DFT results

Li3Al [Pm-3m, No. 221] was studied in r2SCAN, for the best-conducting or the mean polarisation, where its lowest plasmon energy ħω_p (highest-conductivity or averaged polarization) equals 10.92 eV.
Within PBEsol, for the best-conducting or the mean polarisation, In3SeS3 [R3m, No. 160] (wavelength: 555, thickness: 200) (remark: above a zero of ε1 at 1.26 eV that is too damped to count) is found to have a lowest plasmon energy ħω_p (highest-conductivity or averaged polarization) of 15.26 eV.
Within r2SCAN, for the best-conducting or the mean polarisation, La4Cu2O [I4/mmm, No. 139] (remark: above a zero of ε1 at 1.47 eV that is too damped to count) is found to have a lowest plasmon energy ħω_p (highest-conductivity or averaged polarization) of 8.03 eV.
Fe8Ga [R-3, No. 148] was studied in r2SCAN, for the best-conducting or the mean polarisation (remark: above a zero of ε1 at 2.82 eV that is too damped to count), where its lowest plasmon energy ħω_p (highest-conductivity or averaged polarization) equals 16.26 eV.
Within PBEsol, for the best-conducting or the mean polarisation, Pr4GaGe3 [Pmm2, No. 25] (wavelength: 633, thickness: 10) (remark: above a zero of ε1 at 0.95 eV that is too damped to count) is found to have a lowest plasmon energy ħω_p (highest-conductivity or averaged polarization) of 13.30 eV.
Bi3S4 [R-3m, No. 166] was studied in r2SCAN, for the best-conducting or the mean polarisation (remark: above a zero of ε1 at 1.31 eV that is too damped to count), where its lowest plasmon energy ħω_p (highest-conductivity or averaged polarization) equals 17.15 eV.
Within r2SCAN, for the best-conducting or the mean polarisation, LaTeS [P4/nmm, No. 129] (remark: above a zero of ε1 at 2.47 eV that is too damped to count) is found to have a lowest plasmon energy ħω_p (highest-conductivity or averaged polarization) of 10.98 eV.
NaMoO3 [Pm-3m, No. 221] was studied in r2SCAN, for the best-conducting or the mean polarisation, where its lowest plasmon energy ħω_p (highest-conductivity or averaged polarization) equals 2.26 eV.
Within r2SCAN, for the best-conducting or the mean polarisation, trigonal V6C5 (remark: above a zero of ε1 at 1.25 eV that is too damped to count) is found to have a lowest plasmon energy ħω_p (highest-conductivity or averaged polarization) of 12.41 eV.